First-principles data

Calculations on As₄S₃ (R3m) (temperature: 600, bands: hse06, doping: 21) with r2SCAN's bands fitted to HSE06's (with spin-orbit coupling) yield a bandgap of the input band structure (HSE06 with spin-orbit coupling, negative if the bands overlap) of 2.61 eV.